Formula; Symmetry; System; Theory; Remark; Result
VMoPtNi; Pmmm, orthorhombic; -; r2SCAN; -; DOS within ~0.4 eV of EF 0.825 states/eV per atom
Ni₂Au₃CuSn₆; P3̄1m, trigonal; -; MS2; doubtful: the average over energy may be far from the value at the Fermi level itself, and can even change the other way; DOS within ~0.4 eV of EF 0.389 states/eV per atom
CoAl₂; P4/mmm, tetragonal; -; r2SCAN+SOC; -; DOS within ~0.4 eV of EF 0.395 states/eV per atom
ZrTa₅C₆; P3̄m1, trigonal; -; r2SCAN-L; -; DOS within ~0.4 eV of EF 0.300 states/eV per atom
Hf₄CN₃; C2/c, monoclinic; +3% shear strain between [010] and [100]; optB88-vdW; -; DOS within ~0.4 eV of EF 0.265 states/eV per atom
Pd₅AuCu₈; Amm2, orthorhombic; at 10 GPa; PBEsol; -; DOS within ~0.4 eV of EF 0.421 states/eV per atom
Y₃PdIn₂Al₃; P31m, trigonal; neutral boron at an interstitial site (Bᵢ), 27-atom cell; r2SCAN; -; DOS within ~0.4 eV of EF 0.345 states/eV per atom
Cr; Im3̄m, cubic; substitutional lead (Pb_Cr), 1 in 32; r2SCAN; -; DOS within ~0.4 eV of EF 0.667 states/eV per atom
V2RuIrRh8; C2/m; +3.6% shear strain between [100] and [010]; PBEsol; -; "DOS within ~0.4 eV of EF 0.927 states/eV per atom; ΔE vs. the undeformed cell 12.33 meV atom⁻¹; τ 8.264 GPa"
AuAg₂; Fddd, orthorhombic; gallium on the gold site (Ga_Au), 1 in 8; rev-vdW-DF2; -; DOS within ~0.4 eV of EF 0.279 states/eV per atom
ZrFeCo₂; C2/m, monoclinic; neutral missing zirconium atom (v_Zr) (20-fold site), 36-atom cell; r2SCAN; -; "DOS within ~0.4 eV of EF 0.827 states/eV per atom; spin polarization near the Fermi level -42.18 %; total spin moment per cell 42.32 μB; maximum spin magnetic moment on a single atom 2.903 μB"
YSc₂N; R3̄m, rhombohedral; neutral missing yttrium atom (v_Y), 36-atom cell; HSE12s; -; DOS within ~0.4 eV of EF 0.794 states/eV per atom
SrIr₂In₂; Fmmm, orthorhombic; -; rev-vdW-DF2; -; DOS within ~0.4 eV of EF 0.527 states/eV per atom
HfCr₂Al₅; C2/m, monoclinic; -; HSE06; -; DOS within ~0.4 eV of EF 0.356 states/eV per atom
TaMo₃Se₄Te₄; Cm, monoclinic; -; r2SCAN-L; -; DOS within ~0.4 eV of EF 0.348 states/eV per atom
GaAl₃N₃Sb; -; nanosheet; HSE06; doubtful; DOS within ~0.4 eV of EF 0.093 states/eV per atom